DFT results

According to PBEsol+DMFT, Al2B2NiV2 (#65) (-1% equibiaxial strain in (001)) has a γ of 12.208 mJ/(mol K²).
At the PBEsol+DMFT level, the Al2Co3Ti5 (110) surface (#123) (film 4.0 angstroms in thickness) shows a γ of 35.17 mJ/(mol K²).
At the PBEsol+DMFT level, the (100) surface of PtNi6Zn2 (C2/m) (3.8 Å film) shows a γ of 279.63 mJ/(mol K²).
At the PBEsol+DMFT level, Ba2CuIrO6 (#87) shows a γ of 29.69 mJ/(mol K²).
According to PBEsol+DMFT, CoNb2 (#164) (at the lattice parameters of Nb2Ru) has a γ of 26.385 mJ/(mol K²).
At the PBEsol+DMFT level, the (001) facet of vanadium(II) oxide (VO) (#129) (film 17.9 angstroms in thickness) shows a γ of 10.492 mJ/(mol K²).
According to PBEsol+DMFT, NbPt2SSe5 (#8) has a γ of 11.727 mJ/(mol K²).
At the PBEsol+DMFT level, the Fe6Si6Y (10-11) surface (#191) (film 3.7 angstroms in thickness) shows a γ of 255.6 mJ/(mol K²).
According to PBEsol+DMFT, MgPd2Zr (#123) has a γ of 6.680 mJ/(mol K²).
At the PBEsol+DMFT level, AsNiSb (#31) shows a γ of 3.564 mJ/(mol K²).
According to PBEsol+DMFT, AlC3Cr2Ta2 (#194) has a γ of 19.112 mJ/(mol K²).
At the PBEsol+DMFT level, TaZr2TiN2 (Amm2) shows a γ of 6.120 mJ/(mol K²).
At the PBEsol+DMFT level, CoSi2TaZr (#22) shows a γ of 25.415 mJ/(mol K²).
According to PBEsol+DMFT, IrNbSr (#129) has a γ of 5.679 mJ/(mol K²).
According to PBEsol+DMFT, palladium(II) hexafluoropalladate(IV) (PdF3) (#150) has a γ of 16.560 mJ/(mol K²).
According to PBEsol+DMFT, A15 AuV3 (-1% [001] uniaxial strain) has a γ of 37.140 mJ/(mol K²).
At the PBEsol+DMFT level, O12Rh2Y5 (#12) shows a γ of 64.60 mJ/(mol K²).
At the PBEsol+DMFT level, the CoCuSn2 (11-20) surface (#187) (film 4.0 angstroms in thickness) shows a γ of 10.612 mJ/(mol K²).
At the PBEsol+DMFT level, Ag6Au3NiRh2 (#65) shows a γ of 30.66 mJ/(mol K²).
According to PBEsol+DMFT, AlFe2W (#123) has a γ of 14.972 mJ/(mol K²).
At the PBEsol+DMFT level, CuGdO3 (#167) shows a γ of 4.005 mJ/(mol K²).
According to PBEsol+DMFT, Te2V5 (#139) (at the lattice parameters of V5Se2) has a γ of 21.350 mJ/(mol K²).
According to PBEsol+DMFT, InPd4Sb3 (#44) has a γ of 7.072 mJ/(mol K²).
According to PBEsol+DMFT, Ni6GaAs (P4/mmm) has a γ of 18.760 mJ/(mol K²).